Zr2AlSi (Pmmn)
functional: DFT (r2SCAN)
ΔE<sub>hull</sub>: 27 meV atom⁻¹
cohesive energy: 5.69 eV/atom
density of states at the Fermi level: 0.48 per eV per atom
unenhanced Sommerfeld coefficient γ: 4.48 mJ/(mol K²)
density: 5.25 g/cm3

tetragonal Rh<sub>2</sub>V<sub>5</sub>Ta (P-4m2)
functional: DFT (r2SCAN)
ΔE<sub>hull</sub>: 30 meV atom⁻¹
cohesive energy: 5.61 eV/atom
density of states at the Fermi level: 0.52 per eV per atom
unenhanced Sommerfeld coefficient γ: 9.76 mJ/(mol K²)
density: 9.50 g/cm3
ΔE<sub>f</sub> with SOC: -0.338 eV/atom

cubic Ba<sub>2</sub>CmIrO<sub>6</sub> (Fm-3m)
functional: DFT (r2SCAN)
ΔE<sub>hull</sub>: 0.0 meV atom⁻¹
cohesive energy: 5.73 eV/atom
density of states at the Fermi level: 0.32 per eV per atom
unenhanced Sommerfeld coefficient γ: 0.91 ×10⁻⁴ k_B/K per atom
density: 8.90 g/cm3
total magnetization: 5 μB per formula unit

cubic ZnKFr<sub>2</sub>F<sub>6</sub> (Fm-3m)
functional: DFT (r2SCAN)
ΔE<sub>hull</sub>: 0.0 meV atom⁻¹
density of states at the Fermi level: 0.88 per eV per atom
unenhanced Sommerfeld coefficient γ: 20.7 mJ/(mol K²)
density: 5.84 g/cm3
ΔE<sub>f</sub> with SOC: -2.611 eV/atom

monoclinic Ir<sub>8</sub>Rh<sub>2</sub>Co (C2/m)
functional: DFT (r2SCAN)
ΔE<sub>hull</sub>: 14 meV atom⁻¹
cohesive energy: 6.60 eV/atom
density of states at the Fermi level: 0.97 per eV per atom
unenhanced Sommerfeld coefficient γ: 25.1 mJ/(mol K²)
density: 19.63 g/cm3
ΔE<sub>f</sub> with SOC: -0.013 eV/atom

triclinic PdNi<sub>8</sub>P<sub>2</sub> (P-1)
functional: DFT (r2SCAN)
ΔE<sub>hull</sub>: 107 meV atom⁻¹
cohesive energy: 4.60 eV/atom
density of states at the Fermi level: 0.86 per eV per atom
unenhanced Sommerfeld coefficient γ: 22.2 mJ/(mol K²)
density: 8.65 g/cm3

LaRhGa (P4/nmm)
functional: DFT (r2SCAN)
ΔE<sub>hull</sub>: 44 meV atom⁻¹
cohesive energy: 4.91 eV/atom
density of states at the Fermi level: 0.81 per eV per atom
unenhanced Sommerfeld coefficient γ: 5.73 mJ/(mol K²)
density: 7.66 g/cm3

tetragonal RhNiYGe<sub>2</sub> (I-4m2)
functional: DFT (r2SCAN)
ΔE<sub>hull</sub>: 42 meV atom⁻¹
cohesive energy: 5.19 eV/atom
density of states at the Fermi level: 0.49 per eV per atom
unenhanced Sommerfeld coefficient γ: 5.80 mJ/(mol K²)
density: 7.85 g/cm3

tetragonal Sc<sub>5</sub>CS<sub>4</sub> (I4/mmm)
functional: DFT (r2SCAN)
ΔE<sub>hull</sub>: 76 meV atom⁻¹
cohesive energy: 5.81 eV/atom
density of states at the Fermi level: 0.37 per eV per atom
unenhanced Sommerfeld coefficient γ: 8.7 mJ/(mol K²)
density: 3.59 g/cm3

monoclinic U<sub>2</sub>ScRb<sub>3</sub>S<sub>6</sub> (C2/m)
functional: r2SCAN+rVV10
ΔE<sub>hull</sub>: 10 meV atom⁻¹
cohesive energy: 4.93 eV/atom
density of states at the Fermi level: 0.10 per eV per atom
unenhanced Sommerfeld coefficient γ: 2.8 mJ/(mol K²)
density: 4.96 g/cm3
ΔE<sub>f</sub> with SOC: -1.822 eV/atom

cubic Th<sub>3</sub>YP<sub>4</sub> (Pm-3m)
functional: DFT (r2SCAN)
ΔE<sub>hull</sub>: 6 meV atom⁻¹
cohesive energy: 6.21 eV/atom
density of states at the Fermi level: 0.45 per eV per atom
unenhanced Sommerfeld coefficient γ: 8.56 mJ/(mol K²)
density: 7.61 g/cm3
ΔE<sub>f</sub> with SOC: -1.773 eV/atom

Mg2RhGa3 (C2/c)
functional: DFT (r2SCAN)
ΔE<sub>hull</sub>: 93 meV atom⁻¹
cohesive energy: 3.24 eV/atom
density of states at the Fermi level: 0.22 per eV per atom
unenhanced Sommerfeld coefficient γ: 3.18 mJ/(mol K²)
density: 5.97 g/cm3

orthorhombic Zn<sub>2</sub>Cu<sub>4</sub>Ge (Cmmm)
functional: DFT (r2SCAN)
ΔE<sub>hull</sub>: 132 meV atom⁻¹
cohesive energy: 3.14 eV/atom
density of states at the Fermi level: 0.29 per eV per atom
unenhanced Sommerfeld coefficient γ: 4.83 mJ/(mol K²)
density: 8.11 g/cm3

monoclinic Zn<sub>3</sub>W<sub>2</sub>Sc<sub>4</sub>C<sub>3</sub> (C2/c)
functional: DFT (r2SCAN)
ΔE<sub>hull</sub>: 44 meV atom⁻¹
cohesive energy: 5.40 eV/atom
density of states at the Fermi level: 0.45 per eV per atom
unenhanced Sommerfeld coefficient γ: 12.7 mJ/(mol K²)
density: 7.08 g/cm3
ΔE<sub>f</sub> with SOC: -0.446 eV/atom

trigonal Au<sub>2</sub>Ti<sub>4</sub>CN (P-3m1)
functional: DFT (r2SCAN)
ΔE<sub>hull</sub>: 55 meV atom⁻¹
cohesive energy: 5.72 eV/atom
density of states at the Fermi level: 0.51 per eV per atom
unenhanced Sommerfeld coefficient γ: 9.52 mJ/(mol K²)
density: 9.35 g/cm3
ΔE<sub>f</sub> with SOC: -0.993 eV/atom

orthorhombic Hg<sub>2</sub>Ni<sub>2</sub>Gd<sub>3</sub> (Cmmm)
functional: DFT (r2SCAN)
ΔE<sub>hull</sub>: 12 meV atom⁻¹
cohesive energy: 3.64 eV/atom
density of states at the Fermi level: 0.62 per eV per atom
unenhanced Sommerfeld coefficient γ: 10.29 mJ/(mol K²)
density: 10.64 g/cm3
ΔE<sub>f</sub> with SOC: -0.497 eV/atom

SrZn2InGe (I4mm)
functional: DFT (r2SCAN)
ΔE<sub>hull</sub>: 32 meV atom⁻¹
cohesive energy: 2.59 eV/atom
density of states at the Fermi level: 0.22 per eV per atom
unenhanced Sommerfeld coefficient γ: 2.60 mJ/(mol K²)
density: 6.11 g/cm3

Y4GaAlO (Cmcm)
functional: DFT (r2SCAN)
ΔE<sub>hull</sub>: 79 meV atom⁻¹
cohesive energy: 4.90 eV/atom
density of states at the Fermi level: 0.29 per eV per atom
unenhanced Sommerfeld coefficient γ: 4.83 mJ/(mol K²)
density: 4.71 g/cm3

hexagonal Ga<sub>2</sub>Ni<sub>3</sub>Ba (P6/mmm)
functional: DFT (r2SCAN)
ΔE<sub>hull</sub>: 72 meV atom⁻¹
cohesive energy: 3.90 eV/atom
density of states at the Fermi level: 0.34 per eV per atom
unenhanced Sommerfeld coefficient γ: 4.86 mJ/(mol K²)
density: 7.58 g/cm3

monoclinic ZnCu<sub>5</sub>Ni (Cm)
functional: DFT (r2SCAN)
ΔE<sub>hull</sub>: 40 meV atom⁻¹
cohesive energy: 3.69 eV/atom
density of states at the Fermi level: 0.37 per eV per atom
unenhanced Sommerfeld coefficient γ: 6.02 mJ/(mol K²)
density: 9.11 g/cm3

cubic Sn<sub>12</sub>InAu<sub>4</sub> (Im-3)
functional: DFT (r2SCAN)
ΔE<sub>hull</sub>: 53 meV atom⁻¹
cohesive energy: 3.28 eV/atom
density of states at the Fermi level: 0.44 per eV per atom
unenhanced Sommerfeld coefficient γ: 17.5 mJ/(mol K²)
density: 8.60 g/cm3
ΔE<sub>f</sub> with SOC: -0.048 eV/atom

tetragonal Al<sub>2</sub>Ga<sub>2</sub>Ca (P4/nmm)
functional: DFT (r2SCAN)
ΔE<sub>hull</sub>: 41 meV atom⁻¹
cohesive energy: 3.35 eV/atom
density of states at the Fermi level: 0.21 per eV per atom
unenhanced Sommerfeld coefficient γ: 2.45 mJ/(mol K²)
density: 3.86 g/cm3

orthorhombic Zn<sub>5</sub>Cu<sub>4</sub>Y<sub>2</sub> (Immm)
functional: DFT (r2SCAN)
ΔE<sub>hull</sub>: 84 meV atom⁻¹
cohesive energy: 3.09 eV/atom
density of states at the Fermi level: 0.41 per eV per atom
unenhanced Sommerfeld coefficient γ: 10.7 mJ/(mol K²)
density: 7.01 g/cm3

tetragonal Sn<sub>2</sub>PdNiBa (I-4m2)
functional: DFT (r2SCAN)
ΔE<sub>hull</sub>: 70 meV atom⁻¹
cohesive energy: 4.00 eV/atom
density of states at the Fermi level: 0.67 per eV per atom
unenhanced Sommerfeld coefficient γ: 7.90 mJ/(mol K²)
density: 7.33 g/cm3
ΔE<sub>f</sub> with SOC: -0.532 eV/atom

Ir6InB5 (C2/m)
functional: DFT (r2SCAN)
ΔE<sub>hull</sub>: 82 meV atom⁻¹
cohesive energy: 6.53 eV/atom
density of states at the Fermi level: 0.35 per eV per atom
unenhanced Sommerfeld coefficient γ: 9.8 mJ/(mol K²)
density: 14.51 g/cm3
ΔE<sub>f</sub> with SOC: -0.164 eV/atom

monoclinic IrSnS<sub>4</sub> (C2/m)
functional: r2SCAN+rVV10
ΔE<sub>hull</sub>: 92 meV atom⁻¹
cohesive energy: 4.33 eV/atom
density of states at the Fermi level: 0.80 per eV per atom
unenhanced Sommerfeld coefficient γ: 11.34 mJ/(mol K²)
density: 5.97 g/cm3
ΔE<sub>f</sub> with SOC: -0.437 eV/atom

tetragonal TiScAs (I4/mmm)
functional: DFT (r2SCAN)
ΔE<sub>hull</sub>: 11 meV atom⁻¹
cohesive energy: 4.97 eV/atom
density of states at the Fermi level: 0.55 per eV per atom
unenhanced Sommerfeld coefficient γ: 3.90 mJ/(mol K²)
density: 5.19 g/cm3

orthorhombic HfSc<sub>4</sub> (Cmmm)
functional: DFT (r2SCAN)
ΔE<sub>hull</sub>: 110 meV atom⁻¹
cohesive energy: 4.39 eV/atom
density of states at the Fermi level: 1.12 per eV per atom
unenhanced Sommerfeld coefficient γ: 13.25 mJ/(mol K²)
density: 4.95 g/cm3
ΔE<sub>f</sub> with SOC: 0.107 eV/atom

tetragonal ZnAg<sub>2</sub>SbS<sub>4</sub> (I-4)
functional: DFT (r2SCAN)
ΔE<sub>hull</sub>: 104 meV atom⁻¹
cohesive energy: 3.00 eV/atom
density of states at the Fermi level: 0.30 per eV per atom
unenhanced Sommerfeld coefficient γ: 5.68 mJ/(mol K²)
density: 4.66 g/cm3
ΔE<sub>f</sub> with SOC: -0.299 eV/atom

tetragonal Pd<sub>6</sub>NiFe (P4/mmm)
functional: DFT (r2SCAN)
ΔE<sub>hull</sub>: 45 meV atom⁻¹
cohesive energy: 4.31 eV/atom
density of states at the Fermi level: 0.87 per eV per atom
unenhanced Sommerfeld coefficient γ: 16.48 mJ/(mol K²)
density: 10.96 g/cm3

orthorhombic PdZrGe (Pnma)
functional: DFT (r2SCAN)
ΔE<sub>hull</sub>: 0.0 meV atom⁻¹
cohesive energy: 5.51 eV/atom
density of states at the Fermi level: 0.06 per eV per atom
unenhanced Sommerfeld coefficient γ: 0.45 mJ/(mol K²)
density: 8.73 g/cm3

cubic MnHf (Pm-3m)
functional: DFT (r2SCAN)
ΔE<sub>hull</sub>: 142 meV atom⁻¹
cohesive energy: 4.80 eV/atom
density of states at the Fermi level: 1.65 per eV per atom
unenhanced Sommerfeld coefficient γ: 7.78 mJ/(mol K²)
density: 10.86 g/cm3
ΔE<sub>f</sub> with SOC: -0.017 eV/atom